Calculated properties

LiSbS2 (C2/c, #15) by r2SCAN meta-GGA → least direct gap in r2SCAN, from whose bands the model starts 0.74 eV
Zn2SnTe4 (I-4, #82) by r2SCAN meta-GGA → least direct gap in r2SCAN, from whose bands the model starts 0.86 eV